Computed values

1. CoNiAsO6 (#163), (10-10) surface plane, AsO2 (out of CoAsO4) termination above CoO2 (out of CoAsO4) and Ni2O4: DFT-r2SCAN mean in-plane tensile surface stress -0.3 N/m
2. NbCuO3 (#12), (110) surface plane, O termination above O and NbO: DFT-r2SCAN mean in-plane tensile surface stress 0.6 N/m